[r2SCAN] La2Pt4GaP3 (P-4m2): ρλ along the worst axis = 28.4 ×10⁻¹⁶ Ω m²
[r2SCAN] HfZrNiSi2 (C2/m): ρλ along the worst axis = 23.1 ×10⁻¹⁶ Ω m²
[r2SCAN] CuAuAl (C2/m): ρλ along the worst axis = 13.1 ×10⁻¹⁶ Ω m²
[r2SCAN] AgPdF5 (Immm): ρλ along the worst axis = 123 ×10⁻¹⁶ Ω m², transport spin polarization = -35 %
[r2SCAN] Ca6MgNi2 (Immm): ρλ along the worst axis = 28.3 ×10⁻¹⁶ Ω m²
[r2SCAN] Sr3Rh4Zn2 (C2/m): ρλ along the worst axis = 62.9 ×10⁻¹⁶ Ω m², transport spin polarization = -6 %
[r2SCAN] WPt12In3 (P4/mmm): ρλ along the worst axis = 39.5 ×10⁻¹⁶ Ω m², transport spin polarization = 7 %
[r2SCAN] Y2Pd3Ga4Al (P-4m2): ρλ along the worst axis = 30.7 ×10⁻¹⁶ Ω m²
[r2SCAN] MgTi2Co2 (P4/mbm): ρλ along the worst axis = 22.7 ×10⁻¹⁶ Ω m²
[r2SCAN] Ba6IrPtAu2 (R3): ρλ along the worst axis = 39.4 ×10⁻¹⁶ Ω m²
[r2SCAN] VRuRh4 (Cmmm): ρλ along the worst axis = 8.76 ×10⁻¹⁶ Ω m²
[r2SCAN] YNbAl (P4/nmm): ρλ along the worst axis = 47.9 ×10⁻¹⁶ Ω m²
[r2SCAN] CaY2Au4Al (R-3m): ρλ along the worst axis = 20.4 ×10⁻¹⁶ Ω m²
[r2SCAN] Pt2B (Fddd): ρλ along the worst axis = 13.2 ×10⁻¹⁶ Ω m²
[r2SCAN] Sc4CNS2 (P2/m): ρλ along the worst axis = 23.0 ×10⁻¹⁶ Ω m²
[r2SCAN] Ce2Ir2Pb (P4/mbm): ρλ along the worst axis = 19.8 ×10⁻¹⁶ Ω m²
[r2SCAN] AcRuAsH (P4/nmm): ρλ along the worst axis = 21.3 ×10⁻¹⁶ Ω m²
[r2SCAN] HfZrAl2 (P4/mmm): ρλ along the worst axis = 13.8 ×10⁻¹⁶ Ω m²
[r²SCAN+rVV10] Y8GeSb4Se3 (R-3m): ρλ along the worst axis = 30.2 ×10⁻¹⁶ Ω m²
[r2SCAN] Sc2VGaC (P4/mmm): ρλ along the worst axis = 36.1 ×10⁻¹⁶ Ω m², transport spin polarization = 50 %
[r2SCAN] Ca2AlTiO6 (P2_1/c): ρλ along the worst axis = 33.3 ×10⁻¹⁶ Ω m², transport spin polarization = -100 %
[r2SCAN] C14 HfFe2 (P6_3/mmc): ρλ along the worst axis = 23.1 ×10⁻¹⁶ Ω m², transport spin polarization = 30 %
[r2SCAN] Sr2NiIr3Ga4 (P-4m2): ρλ along the worst axis = 27.3 ×10⁻¹⁶ Ω m²
[r2SCAN] La3Cu2Ga4 (Cm): ρλ along the worst axis = 44.1 ×10⁻¹⁶ Ω m²